Formula & Space group & Method & Result \\
\hline
NiCeSi & P6$_3$/mmc & GGA-PBEsol & cell volume (6 atoms) 108.1 Å³ \\
trigonal Bi$_2$Mg$_3$ & - & vdW-DF-C09 & conventional cell volume (5 atoms) 140.9 Å³ \\
HfAgZn2 & Immm & HSE06 hybrid DFT & unit cell volume 134.0 Å³; number of formula units Z 2 \\
Bi$_2$As$_2$Se$_3$ & R$\bar{3}$m & r2SCAN+D4 & unit cell volume (hexagonal axes, 21 atoms) 564.7 Å³; volume per atom 26.89 Å³ \\
Sc$_2$SrSiO$_6$ & C2 & r2SCAN meta-GGA & volume of the conventional unit cell 526.8 Å³; number of atoms in the cell 40 \\
Fe$_4$MnLiO$_8$ & C2/m & r2SCAN+U & unit cell volume 290.1 Å³; number of formula units Z 2 \\
ScLuLa$_6$O$_2$ & Fm$\bar{3}$m & r2SCAN meta-GGA & conventional cell volume 1090 Å³; number of atoms in the cell 40 \\
Sc2AuGe3 & P3m1 & PET-MAD-S 1.6 (machine-learned potential) & conventional cell volume 110.9 Å³; number of formula units Z 1 \\
ordered Ge$_{0.25}$Si$_{0.75}$ & Cm & GFN1-xTB (tight binding) & cell volume (8 atoms) 180.2 Å³ \\
Ga$_2$In$_2$NAs$_3$ & R3m & PET-OMat-S (machine-learned potential) & volume of the unit cell (hexagonal axes, 24 atoms) 566.1 Å³ \\
Rh$_3$Mg & Imm2 & r2SCAN meta-GGA & unit-cell volume (Z = 2) 113.0 Å³ \\
SiO$_2$ & Fd$\bar{3}$m & MACE-MPA-0 (machine-learned potential) & conventional cell volume (24 atoms) 415.0 Å³ \\
Ni$_3$CoSi$_8$ & P4/mmm & SevenNet-l3i5 (machine-learned potential) & unit cell volume 158.0 Å³; number of atoms in the cell 12; volume per atom 13.17 Å³ \\
K$_3$NO$_4$ & Pnma & HSE06 hybrid DFT & unit cell volume 499.5 Å³; number of formula units Z 4; volume per atom 15.61 Å³ \\
In$_3$Cs$_2$Br$_9$ & P$\bar{3}$m1 & r2SCAN+rVV10 & volume of the unit cell (14 atoms) 465.2 Å³; volume per atom 33.23 Å³ \\
Ta3O7F & Cmmm & r2SCAN meta-GGA & volume of the conventional unit cell 265.1 Å³; number of formula units Z 2 \\
Pt$_4$La$_3$Ge$_2$ & C2/m & PET-OMat-S (machine-learned potential) & cell volume V (18 atoms) 413.0 Å³ \\
W$_3$Ti$_2$Ta & P4/mmm & HSE06 hybrid DFT & conventional cell volume (6 atoms) 96.99 Å³ \\
GeGaSbS$_4$ & I$\bar{4}$m2 & PET-MAD-S 1.6 (machine-learned potential) & conventional cell volume (14 atoms) 298.3 Å³ \\
Th2S3-type Ti$_2$O$_3$ & - & GGA-PBE & volume of the conventional unit cell (20 atoms) 184.2 Å³ \\
AlB4As5 & R3m & GGA-PBEsol & unit cell volume (hexagonal axes) 457.2 Å³; number of atoms in the cell 30 \\
antiferroelectric KCN & - & r2SCAN meta-GGA & unit cell volume (Z = 2) 135.4 Å³ \\
antiperovskite Sc3AlC & Pm-3m & GGA-PBE & unit-cell volume (Z = 1) 91.60 Å³ \\
ZnNaSb & P4/nmm & r2SCAN meta-GGA & unit-cell volume (Z = 2) 145.5 Å³ \\